We ran r2SCAN meta-GGA on Sc4IrPt5 (C2/m) and found that its E_f is -1.14 eV atom⁻¹.
When Fr2GeTe3O12 (R-3m) is calculated with r2SCAN meta-GGA, the ab-plane hole mass is 3.7 mₑ and the c-axis hole effective mass is 2.0 mₑ.